Q: What does MACE-MPA-0 (machine-learned potential) give for Hf2Sn2SeS7 (No. 1)?
A: The unit cell volume is 252.7 Å³, the number of formula units Z is 1 and the volume per atom is 21.06 Å³.

Task: estimate the PBEsol+U result for BaPuO3 (Pm-3m).
Answer: unit cell volume (Z = 1) 85.37 Å³

Task: estimate the r2SCAN result for Cu2HgSiSe2Te2 (No. 40).
Answer: unit cell volume (32 atoms) 811.8 Å³ and volume per atom 25.37 Å³

Task: estimate the r2SCAN result for Ti2Mn2Ir2GaAl (C222).
Answer: unit cell volume 230.6 Å³ and number of atoms in the cell 16

Q: What does r2SCAN give for AgAlSe2 (No. 115)?
A: The unit cell volume is 98.16 Å³, the number of formula units Z is 1 and the volume per atom is 24.54 Å³.

Task: estimate the PET-MAD-S 1.6 (machine-learned potential) result for Zn3S2Te (No. 156).
Answer: unit cell volume 134.5 Å³ and number of atoms in the cell 6

Task: estimate the PET-OMAD-S (machine-learned potential) result for rocksalt SrSe.
Answer: unit cell volume 238.0 Å³ and number of formula units Z 4

Q: What does r2SCAN give for Rh6PbSbAs3 (No. 187)?
A: The unit cell volume is 180.0 Å³ and the number of atoms in the cell is 11.

Task: estimate the MACE-MPA-0 (machine-learned potential) result for LiMg6CrO8 (P4/mmm).
Answer: unit cell volume 153.1 Å³ and number of atoms in the cell 16

Task: estimate the HSE06 result for MnHgSeTe (No. 156) (remark: not the ground state).
Answer: unit cell volume (8 atoms) 246.9 Å³

Task: estimate the MACE-MPA-0 (machine-learned potential) result for Mn (No. 69) (remark: doubtful).
Answer: unit cell volume (4 atoms) 43.96 Å³ and volume per atom 10.99 Å³

Task: estimate the r2SCAN result for Sn2IF3 (No. 63).
Answer: unit cell volume (24 atoms) 553.2 Å³

Q: What does r2SCAN give for YPdRuO5 (Pbam)?
A: The unit cell volume is 379.5 Å³ and the number of formula units Z is 4.

Task: estimate the SevenNet-0 (machine-learned potential) result for PdNi (No. 166).
Answer: unit cell volume (hexagonal axes, Z = 3) 80.65 Å³

Task: estimate the PBEsol result for MgHgO2 (No. 59).
Answer: unit cell volume (8 atoms) 97.68 Å³

Q: What does revTPSS give for B1 CsI?
A: The unit cell volume (8 atoms) is 483.8 Å³.

Q: What does PBEsol give for PtAl4Ga (No. 123)?
A: The unit cell volume (6 atoms) is 105.5 Å³ and the volume per atom is 17.58 Å³.

Task: estimate the LDA result for Hg2SeTe (No. 160).
Answer: unit cell volume (hexagonal axes) 372.0 Å³ and number of formula units Z 3

Task: estimate the r2SCAN result for LuTaO4 (No. 36).
Answer: unit cell volume 313.3 Å³, number of atoms in the cell 24 and volume per atom 13.06 Å³

Q: What does PBE give for SrCo9P5 (No. 194)?
A: The unit cell volume (Z = 2) is 381.6 Å³ and the volume per atom is 12.72 Å³.

Task: estimate the HSE06 result for RbCdP (P63/mmc).
Answer: unit cell volume (6 atoms) 182.7 Å³

Q: What does LDA give for LiTaMoO6 (No. 159)?
A: The unit cell volume (Z = 2) is 187.6 Å³ and the volume per atom is 10.42 Å³.

Task: estimate the PBEsol result for AuTaS3 (No. 63).
Answer: unit cell volume (20 atoms) 357.8 Å³ and volume per atom 17.89 Å³

Task: estimate the HSEsol result for NbP2 (Immm).
Answer: unit cell volume (12 atoms) 187.9 Å³ and volume per atom 15.66 Å³